First-principles data

According to r2SCAN meta-GGA, Co2 Nb2 Pt1 in P4/mbm has an ε_2 at 0.5 eV excluding the intraband (Drude) term of 53, an ε_2 at 0.75 eV excluding the intraband (Drude) term of 50, an ε_2 at 1 eV excluding the intraband (Drude) term of 40, an ε_2 at 1.25 eV excluding the intraband (Drude) term of 35, an ε_2 at 1.5 eV excluding the intraband (Drude) term of 28 and an ε_2 at 2 eV excluding the intraband (Drude) term of 28.

According to r2SCAN meta-GGA, Ag3 Al2 La1 in P6/mmm has an ε_2 at 3 eV excluding the intraband (Drude) term of 11 and an ε_2 at 5 eV excluding the intraband (Drude) term of 7.2.

According to r2SCAN meta-GGA, Ga4 Ge4 Sr3 in C2/m has an ε_2 at 3 eV excluding the intraband (Drude) term of 18 and an ε_2 at 5 eV excluding the intraband (Drude) term of 7.4.

At the r2SCAN meta-GGA level, Cu1 P1 Pd2 in Pnma shows an ε_2 at 0.5 eV excluding the intraband (Drude) term of 76, an ε_2 at 0.75 eV excluding the intraband (Drude) term of 45, an ε_2 at 1 eV excluding the intraband (Drude) term of 27, an ε_2 at 1.25 eV excluding the intraband (Drude) term of 26, an ε_2 at 1.5 eV excluding the intraband (Drude) term of 22 and an ε_2 at 2 eV excluding the intraband (Drude) term of 14.

According to r2SCAN meta-GGA, Ba3 Ca1 Mg8 in R3m has an ε_2 at 0.5 eV excluding the intraband (Drude) term of 86, an ε_2 at 0.75 eV excluding the intraband (Drude) term of 62, an ε_2 at 1 eV excluding the intraband (Drude) term of 41, an ε_2 at 1.25 eV excluding the intraband (Drude) term of 22, an ε_2 at 1.5 eV excluding the intraband (Drude) term of 18 and an ε_2 at 2 eV excluding the intraband (Drude) term of 7.3.

At the r2SCAN+rVV10 level, Cu1 Sb2 Sr1 in P4/nmm shows an ε_2 at 0.5 eV excluding the intraband (Drude) term of 34, an ε_2 at 0.75 eV excluding the intraband (Drude) term of 28, an ε_2 at 1 eV excluding the intraband (Drude) term of 14, an ε_2 at 1.25 eV excluding the intraband (Drude) term of 7.1, an ε_2 at 1.5 eV excluding the intraband (Drude) term of 3.5 and an ε_2 at 2 eV excluding the intraband (Drude) term of 4.3.

According to r2SCAN meta-GGA, Hf5Ru6Ga in Immm has an ε_2 at 3 eV excluding the intraband (Drude) term of 19 and an ε_2 at 5 eV excluding the intraband (Drude) term of 15.

At the r2SCAN meta-GGA level, Fe1 Ni3 Pt4 in I4/mmm shows an ε_2 at 3 eV excluding the intraband (Drude) term of 13 and an ε_2 at 5 eV excluding the intraband (Drude) term of 5.6.

At the r2SCAN meta-GGA level, Ga6 Pt1 Y1 in P4/mmm shows an ε_2 at 0.5 eV excluding the intraband (Drude) term of 76, an ε_2 at 0.75 eV excluding the intraband (Drude) term of 44, an ε_2 at 1 eV excluding the intraband (Drude) term of 36, an ε_2 at 1.25 eV excluding the intraband (Drude) term of 35, an ε_2 at 1.5 eV excluding the intraband (Drude) term of 32 and an ε_2 at 2 eV excluding the intraband (Drude) term of 26.

According to r2SCAN meta-GGA, C2 In1 Si1 Ta4 in P-6m2 has an ε_2 at 3 eV excluding the intraband (Drude) term of 15 and an ε_2 at 5 eV excluding the intraband (Drude) term of 10.

According to r2SCAN meta-GGA, Ca1 Rh4 Sn6 in I-42m has an ε_2 at 0.5 eV excluding the intraband (Drude) term of 21, an ε_2 at 0.75 eV excluding the intraband (Drude) term of 19, an ε_2 at 1 eV excluding the intraband (Drude) term of 14, an ε_2 at 1.25 eV excluding the intraband (Drude) term of 11, an ε_2 at 1.5 eV excluding the intraband (Drude) term of 12 and an ε_2 at 2 eV excluding the intraband (Drude) term of 22.

According to r2SCAN meta-GGA, Ba1 Hf3 N4 in P63/mmc has an ε_2 at 0.5 eV excluding the intraband (Drude) term of 17, an ε_2 at 0.75 eV excluding the intraband (Drude) term of 26, an ε_2 at 1 eV excluding the intraband (Drude) term of 18, an ε_2 at 1.25 eV excluding the intraband (Drude) term of 9.2, an ε_2 at 1.5 eV excluding the intraband (Drude) term of 5.8 and an ε_2 at 2 eV excluding the intraband (Drude) term of 1.6.